First-principles data

r2SCAN predicts that barium iron rhodium arsenide (BaFeRhAs2) (I-4m2) has a field gradient Vzz (Rh) of 2.48 ×10²¹ V/m², a field gradient's asymmetry (Rh) of 0.44, a field gradient Vzz (As) of -3.99 ×10²¹ V/m², a field gradient's asymmetry (As) of 0.56, a quadrupole coupling size (As) of 30.0 MHz and a highest NQR line (As) of 15.8 MHz.

PET-OMAD-S (machine-learned potential) predicts that Ta2TiSi2C5 (P3m1) (-1.5% biaxial strain in the (11-20) plane) has a lowest optical phonon at the zone centre (negative if imaginary) of 62.06 cm⁻¹.

r2SCAN gives Pd2PtAs (Cmcm) an elastic constant (C11) of 217 GPa, an elastic constant (C12) of 200 GPa, an elastic constant (C13) of 129 GPa, an elastic constant (C22) of 232 GPa, an elastic constant (C23) of 154 GPa and an elastic constant (C33) of 205 GPa.

r2SCAN with spin–orbit coupling gives In2STe2 (C2/m) a undoped Seebeck coefficient with scattering by density of states (900 K) of -568 μV/K.

r2SCAN+rVV10 gives rhombohedral La2GeI2(0001) on top of tetragonal Sr2ZnN2(001) a work of separation of 0.51 J/m², a shortest distance across of 3.47 Å and an interface dipole of 2.70 eV.

r2SCAN gives the Ta-Nb-V compound TaNb2V (P4/mmm) a sizes of spin moments (with spin-orbit coupling, V) of 1.59 μB.

PBEsol predicts that niobium molybdenum silicide (Nb2MoSi6) (C222) (remark: without LO-TO splitting) has a top optical phonon of 418 cm-1.

LDA predicts that the (11-20) surface of CoCuSn4 (R-3m) (8.8 Å film) has a work function of 4.51 eV.

r2SCAN+rVV10 gives BiCTi2 (Pmmn) a mean interband ε2 from 800 to 2500 nm of 27.

r2SCAN predicts that the Mg-Ir-Cu compound MgIrCu (Imma) has a site moments (Ir) of 0.32 μB.

PBEsol gives theta-TaN (P-6m2) a density of states within about 0.2 eV of the Fermi level of 0.035 states/eV per atom.

r2SCAN+rVV10 gives potassium cobalt selenide (K2CoSe2) (Ibam) (at 300 kelvin) a cubic forces at classical thermal displacements percent of harmonic of 26, a four phonon percent of heat carrying phonons scattering of 10 and a tunnelling percent of conductivity of 8.

r2SCAN gives the (001) surface plane of lithium indium nitride (Li3In17N18) (Pm) (remark: may be polar) a surface energy of 1.36 J/m2.

r2SCAN with HSE06 band edges gives P-site Si in Ca3Ge2P4 (P2_1/c) (4e Wyckoff site, (x, y, z) = (0.49, 0.2, 0.77)) an emission width at 300 K (electron capture at charge 0) of 0.25 eV.

r2SCAN+rVV10 predicts that P4S6 (F-43m) has a volume of 25.8 Å³/atom.

r2SCAN predicts that the Mg-Zr compound Mg4Zr5 (I4/mmm) has an energy of formation of 0.05 eV/atom.

r2SCAN+rVV10 predicts that C14H20AuNS (P-1) has an energy above hull of 134 meV/atom, a cohesive energy of 4.56 eV/atom, a density of 2.11 g/cm³ and a formation energy with spin-orbit coupling of -0.063 eV/atom.

MGGAC gives the (100) surface plane of silver gallium sulfide (AgGaS2) (Pmn2_1) (t_film = 3.9 Å) a surface electron affinity of 3.32 eV.

r2SCAN+rVV10 gives La2CuGaSe5 (Cmc21) a mean Bader basin volume (La) of 21.4 Å³, a mean Bader basin volume (Cu) of 14.9 Å³, a mean Bader basin volume (Ga) of 14.0 Å³ and a mean Bader basin volume (Se) of 29.5 Å³.

r2SCAN predicts that C15 Cr2Hf has an elastic constant (C11) of 147 GPa, an elastic constant (C12) of 21.5 GPa and an elastic constant (C44) of 70.9 GPa.

r2SCAN gives calcium platinum oxide (Ca2PtO4) (Cmmm) a lowest optical phonon at the zone centre (negative if imaginary) of 120.8 cm⁻¹, a mean electronic relative permittivity of 4.113 and a long-wavelength refractive index (mean over directions) of 2.028.

Boltzmann equation in r2SCAN, with Te's mass set to 79 gives CuMg2GaTe4 (I-42m) (temperature: 300, mass of: Te, mass: 79.0) a share of the lattice thermal conductivity that is tunnelling between modes at 300 K by the Boltzmann equation in r2SCAN, with one element's mass changed of 2.00 %, a share of the heat-carrying phonons' scattering that is by four-phonon collisions at 300 K by the Boltzmann equation in r2SCAN, with one element's mass changed of 17.0 %, a free path beyond which half of the heat is carried at 300 K by the Boltzmann equation in r2SCAN, with one element's mass changed of 111.0 nm, a lattice thermal conductivity along a at 300 K by the Boltzmann equation in r2SCAN, with one element's mass changed of 6.87 W/(m K), a lattice thermal conductivity along b at 300 K by the Boltzmann equation in r2SCAN, with one element's mass changed of 6.87 W/(m K) and a lattice thermal conductivity along c at 300 K by the Boltzmann equation in r2SCAN, with one element's mass changed of 5.94 W/(m K).

r2SCAN with spin–orbit coupling predicts that Ca3MgO4 (P4/mmm) has a valence spin splitting of 0.00 meV, a valence spin splitting coefficient α of 0.00 eV Å, a conduction spin splitting of 0.00 meV and a conduction spin splitting coefficient α of 0.00 eV Å.

r2SCAN predicts that the Pd-Cu-Ag compound Pd2CuAg3 (P-1) has an energy of formation of -0.04 eV/atom.

r2SCAN predicts that the Rh-Hf-In compound Rh2HfIn (I4/mmm) has a shear modulus of 82.3 GPa, a Young's modulus of 216 GPa, a Poisson ratio of 0.31, a density of 12.5 g/cm³, a hydrostatic bulk modulus of 191 GPa and a universal anisotropy index of 0.53.

Boltzmann equation in PBEsol gives indium aluminum phosphide (In7AlP8) (F-43m) (temperature: 300) a mean lattice thermal conductivity at 300 K by the Boltzmann equation in PBEsol of 33.43 W/(m K), a lattice thermal conductivity in its worst direction at 300 K by the Boltzmann equation in PBEsol of 33.43 W/(m K), a ratio of the best direction's lattice thermal conductivity to the worst's at 300 K by the Boltzmann equation in PBEsol of 1.00 and a mean width of the phonons, as a share of their frequency, at 300 K by the Boltzmann equation in PBEsol of 0.40 %.

r2SCAN predicts that FrCuF3 (I4/mcm) has a field gradient Vzz (Fr) of 7.25 ×10²¹ V/m², a field gradient's asymmetry (Fr) of 0.00, a field gradient Vzz (Cu) of -12.3 ×10²¹ V/m², a field gradient's asymmetry (Cu) of 0.17, a quadrupole coupling size (Cu) of 65.5 MHz and a highest NQR line (Cu) of 32.9 MHz.

r2SCAN gives Br4ITl5 (I4/mmm) a lattice constant a of 4.788 Å, a lattice constant c of 33.75 Å, a density of 6.303 g/cm³, a mean distance to the nearest neighbour of 3.337 Å and a shortest distance between two atoms of 3.312 Å.

r2SCAN predicts that CaYCuTe2S (Cmcm) has a gap slope with pressure of -53.4 meV/GPa, a calculated gap slope with log volume of 2.79 eV, a calculated least direct gap slope with log volume of 1.87 eV and a hydrostatic bulk modulus of 52.4 GPa.

r2SCAN with HSE06 band edges gives O-site C in θ-Al2O3 (C2/m) (crystallographic site 4i, (x, y, z) = (0.5, 0, 0.76)) (remark: further charges may be stable) a zero phonon line (hole capture at charge -1) of 3.85 eV, a relaxation energy (hole capture at charge -1) of 1.27 eV, a mean phonon energy (hole capture at charge -1) of 73 meV, a lower bound on the Huang Rhys factor (hole capture at charge -1) of 17.4, a classical barrier to nonradiative capture (hole capture at charge -1) of 1.32 eV and an emission peak if radiative (hole capture at charge -1) of 2.59 eV.

PBEsol predicts that Al5AsP4 (I-4m2) (ε_[100] = -1.2%, uniaxial) has a lowest optical phonon at the zone centre (negative if imaginary) of 82.58 cm⁻¹, a mean lattice thermal conductivity at 300 K of 39.70 W/(m K), a lattice thermal conductivity across the c axis at 300 K of 46.49 W/(m K) and a mean lattice thermal conductivity at 300 K with a single isotope of each element of 39.70 W/(m K).

r2SCAN predicts that yttrium bismuth phosphide (Y5BiP6) (C2/m) has a shear modulus of 61.1 GPa, a Young's modulus of 149 GPa, a Poisson ratio of 0.22, a density of 4.97 g/cm³, a hydrostatic bulk modulus of 88.7 GPa and a universal anisotropy index of 0.48.